We ran PET-OMAD-S (machine-learned potential) on Ti3Ge [Pm-3m] and found that its min. optical phonon freq. at Γ (imag. as negative) is 199.5 cm⁻¹.

We ran rVV10 on InNiRhMg [F-43m] and found that its min. optical phonon freq. at Γ (imag. as negative) is 137.8 cm⁻¹.

When Sn3Ge2C [I-4m2] (ε_[001] = -1%, uniaxial) is calculated with r2SCAN meta-GGA, the min. optical phonon freq. at Γ (imag. as negative) is 51.63 cm⁻¹.

When LuNi4Au [F-43m] is calculated with MACE-MPA-0 (machine-learned potential), the min. optical phonon freq. at Γ (imag. as negative) is 92.98 cm⁻¹.

When ZnAg3La [Cm] is calculated with PET-OMat-S (machine-learned potential), the min. optical phonon freq. at Γ (imag. as negative) is 36.50 cm⁻¹.

We ran r2SCAN meta-GGA on alpha-B (+2.4% biaxial strain parallel to (0001)) and found that its min. optical phonon freq. at Γ (imag. as negative) is 481.0 cm⁻¹, its one-third of the trace of the high-frequency dielectric tensor is 8.970, its n∞ (orientational average) is 2.995 and its optical birefringence (extraordinary minus ordinary) is -0.439. As measured, unstrained B (beta-rhombohedral, R-3m) has an electronic permittivity of 8.4 (polycrystal, short-wavelength side of the 21 um absorption band). As measured, unstrained B (phase not stated) has a refractive index of 3.4.

When RbGeH3 [R3m] is calculated with PET-OMAD-S (machine-learned potential), the min. optical phonon freq. at Γ (imag. as negative) is 53.07 cm⁻¹.

When Ag2GeTe2S [Cmc21] (at 2 GPa) is calculated with GGA-PBEsol, the min. optical phonon freq. at Γ (imag. as negative) is 20.65 cm⁻¹.

When HgCdBe2Te4 [I-4] is calculated with HSE06 hybrid DFT, the min. optical phonon freq. at Γ (imag. as negative) is 43.11 cm⁻¹.

We ran DFT-LDA on AlNiP [F-43m] and found that its min. optical phonon freq. at Γ (imag. as negative) is 266.7 cm⁻¹.

When AuKO2 [Cmcm] is calculated with GGA-PBEsol, the min. optical phonon freq. at Γ (imag. as negative) is 86.59 cm⁻¹, the one-third of the trace of the high-frequency dielectric tensor is 3.567 and the n∞ (orientational average) is 1.889.

When α-WC (+3% biaxial strain parallel to (11-20)) is calculated with GGA-PBEsol, the min. optical phonon freq. at Γ (imag. as negative) is 504.0 cm⁻¹.